Calculated properties

crystal	symmetry	functional	result
Cd2Zn3S2Se3	#160	DFT-PBEsol	incompressibility 62 GPa
ScRuCuAl	#47	DFT-r2SCAN	absorption cross section per unit volume of a small sphere in water from 400 to 700 nm 16 μm²/μm³; absorption cross section per unit volume of a small sphere in water from 700 to 1350 nm 6.6 μm²/μm³